DFT results

Task: estimate the r2SCAN+U result for CoIn2O4 (Fd-3m).
Answer: calculated least direct gap 1.62 eV